DFT results

hexagonal GaMnPt was studied in DFT (r2SCAN), where its lowest zone-centre optic mode frequency (negative when imaginary) equals 62.92 cm⁻¹.

As₅Co₅V₄ in I-4 was studied in DFT (r2SCAN), where its average V Bader charge equals 1.17 e, its average Co Bader charge equals -0.40 e and its average As Bader charge equals -0.54 e.

Within r2SCAN+U, F₉O₃V₄ in P1 is found to have a Curie–Weiss temperature of 260 K.

BaFSbSe₂ in P-1 was studied in r2SCAN+rVV10, where its 4p orbital population per Se atom (occupied states) equals 4.7, its occupied Se 4p band center relative to the valence band maximum equals -1.58 eV, its 2p orbital population per F atom (occupied states) equals 5.8 and its occupied F 2p band center relative to the valence band maximum equals -3.95 eV.

spinel ZnGa2O4 in Fd-3m (-0.8% uniaxial strain along [001]) was studied in GFN1-xTB (tight binding), where its E(ε) − E(0) equals 0.141 meV/atom and its σ_uniaxial (tensile > 0) equals -0.485 GPa.

Ca₁₀InNb₅O₂₄ in P1 was studied in hybrid DFT (HSE06), where its crystallographic density Dx equals 4.45 g/cm³ and its formation energy ΔEcp relative to the most competing phases equals 13 meV/atom.

Cd₂Cl₄I₂Mn in C2/m was studied in optPBE-vdW, where its highest zone-center phonon frequency of the computed cell equals 208.4 cm⁻¹, its largest on-site spin moment equals 4.418 μ_B and its energy of mixing ΔE_mix (reference states: Cd₂MnI₆ and Cd₂MnCl₆, both in space group P-31m) equals 7.101 meV/atom.

Within DFT (r2SCAN), FeNi₉Si₂ in P4/mmm is found to have an iron electric field gradient (Vzz) of 1.54 ×10²¹ V/m², a Fe quadrupolar asymmetry parameter ηQ of 0.00 and a silicon electric field gradient (Vzz) of 0.04 ×10²¹ V/m².

Al₃IrSc₄ in Pmmm was studied in DFT (r2SCAN), where its volume-normalized absorption cross section of a small nanosphere in water (400–700 nm) equals 14 μm²/μm³ and its volume-normalized absorption cross section of a small nanosphere in water (700–1350 nm) equals 3.7 μm²/μm³.

Within DFT (r2SCAN), As₄HfNi₂Pd₂TiZr in Pm is found to have an absolute value of the nuclear quadrupole coupling constant of zirconium of 20.6 MHz, a max. NQR freq. (Zr) of 5.73 MHz, a titanium electric field gradient (Vzz) of -1.45 ×10²¹ V/m², a Ti quadrupolar asymmetry parameter ηQ of 0.53, an absolute value of the nuclear quadrupole coupling constant of titanium of 8.66 MHz and a max. NQR freq. (Ti) of 1.80 MHz.

Within DFT (r2SCAN), Co₂VZr₂ in Immm is found to have a volume-normalized absorption cross section of a small nanosphere in water (400–700 nm) of 12 μm²/μm³ and a volume-normalized absorption cross section of a small nanosphere in water (700–1350 nm) of 3.8 μm²/μm³.

GeLi₂Te₄U in P2/m was studied in r2SCAN+rVV10 shifted to the HSE06 gap, where its calculated absorption onset energy minus bandgap equals 0.39 eV, its photon energy hν at the 10 per micron onset of direct absorption equals 1.88 eV, its α at 589 nm (direct transitions only) equals 12 per μm and its ideal solar cell efficiency η (thickness L = 0.5 μm, direct absorption) equals 21.9 %.

lanthanum monoselenide (100)/cadmium tin arsenide (100) was studied in r2SCAN+rVV10 with HSE06 band edges (remark: this method failed a lab check: a barrier's change between two metals on one substrate), where its Ec − EF at the interface equals -0.55 eV and its EF − Ev at the interface equals 0.74 eV.

CrFeSb4 in P2/m was studied in DFT (r2SCAN), where its average volume per atom equals 22.0 Å3/atom.

C₄La₃Ru in C2/m was studied in DFT (r2SCAN), where its volume-normalized absorption cross section of a small nanosphere in water (400–700 nm) equals 21 μm²/μm³ and its volume-normalized absorption cross section of a small nanosphere in water (700–1350 nm) equals 6.2 μm²/μm³.

Within r2SCAN+rVV10, BeCdTe₂ in Pna2₁ (300 K) is found to have a cubic-to-harmonic force ratio in percent at classical thermal displacements of 21, a % of heat-carrying phonon scattering from 4ph processes of 12 and a wave-like tunneling share of κL in percent of 1.

Within DFT (r2SCAN), As₂MgO₆ in P6₃/mcm is found to have an electron mass m* in the basal (ab) plane of 0.37 mₑ and an electron m* (∥ c) of 0.47 mₑ.

Within DFT (r2SCAN), double perovskite CaO₆Sr₂Te is found to have a lattice vibrational free energy at 50 K of 61 meV/atom, a lattice vibrational free energy at 100 K of 59 meV/atom, a lattice vibrational free energy at 200 K of 48 meV/atom, a lattice vibrational free energy at 298 K of 29 meV/atom, a lattice vibrational free energy at 600 K of -65 meV/atom and a lattice vibrational free energy at 1000 K of -247 meV/atom.

The (11-20) surface of Ti4InBiN2 in P-6m2 (4.8 Å film) was studied in DFT-PBEsol, where its work function equals 3.83 eV.

BaCr₂S₄ in Pmmn was studied in hybrid DFT (HSE06), where its calculated E_gap equals 2.48 eV.

Cu₃NTa₃ in Fd-3m was studied in DFT (r2SCAN), where its real part of the dielectric function at 633 nm equals -0.01 and its ε″(633 nm) equals 18.

Free carriers (electrons) in CaLu₂O₄ in Cmcm was studied in r2SCAN + spin-orbit coupling, where its 900 K Seebeck coefficient when doped to 1e+18 carriers per cubic centimeter equals -607 μV K⁻¹, its 900 K Seebeck coefficient when doped to 1e+19 carriers per cubic centimeter equals -410 μV K⁻¹, its 900 K Seebeck coefficient when doped to 1e+20 carriers per cubic centimeter equals -218 μV K⁻¹ and its 900 K Seebeck coefficient when doped to 1e+21 carriers per cubic centimeter equals -71 μV K⁻¹.

amorphous Co72Hf15Al7Cr6 was studied in DFT (r2SCAN) (remark: a learned potential made the glass; this method failed its lab check), where its vibrational thermal conductivity κ_vib (300 K) equals 0.61 W/(m K).

Within r2SCAN+rVV10 with HSE06 band edges, SRO(010)/InGaP₂(001) [zincblende (100)] (remark: this method failed a lab check: a barrier's change between two metals on one substrate) is found to have an Ec − EF at the interface of 0.77 eV and an EF − Ev at the interface of 1.01 eV.

KH₂PO₄ (KDP) in P2/c was studied in r2SCAN shifted to the HSE06 gap, where its photon energy hν at the 1 per micron onset of direct absorption equals 7.65 eV, its calculated absorption onset energy minus bandgap equals 0.85 eV, its photon energy hν at the 10 per micron onset of direct absorption equals 8.89 eV, its α at 589 nm (direct transitions only) equals 0.00 per μm and its ideal solar cell efficiency η (thickness L = 0.5 μm, direct absorption) equals 0.0 %.

Within MS1, ordered Cd₀.₂Hg₀.₆Zn₀.₂S in R3m is found to have an average volume per atom of 24.8 Å3/atom.

Within DFT (r2SCAN), La₂RuZn₁₆ in R3m is found to have a real part of the dielectric function at 633 nm of -8.9 and an ε″(633 nm) of 25.

GaPt₄TiZn₂ in P4/mmm was studied in DFT (r2SCAN), where its wavelength at the reflectance minimum equals 570 nm and its reflectance at the dip equals 50 %.

Free holes in As₃Mg₂Sr₂ in C2/m was studied in HSE06 + spin-orbit coupling, where its 900 K Seebeck coefficient when doped to 1e+18 carriers per cubic centimeter equals 534 μV K⁻¹, its 900 K Seebeck coefficient when doped to 1e+19 carriers per cubic centimeter equals 414 μV K⁻¹, its 900 K Seebeck coefficient when doped to 1e+20 carriers per cubic centimeter equals 219 μV K⁻¹ and its 900 K Seebeck coefficient when doped to 1e+21 carriers per cubic centimeter equals 44 μV K⁻¹.

Be₃Fe₄O₁₂SeSi₃ in P2 was studied in r2SCAN+U, where its shear modulus of elasticity equals 46.6 GPa, its Young's modulus E equals 125 GPa, its ν equals 0.34, its crystallographic density Dx equals 3.56 g/cm³, its modulus of hydrostatic compression equals 127 GPa and its elastic anisotropy (universal index) equals 0.18.

Within r2SCAN+U+rVV10, AuFe₂I₈Rb in C2/m is found to have a calculated direct band gap of 0.48 eV and a calculated energy gap including spin-orbit interaction of 0.31 eV.

AgSSb in Pnma was studied in r2SCAN+rVV10, where its total magnetic moment per atom equals 0.00 μB per atom.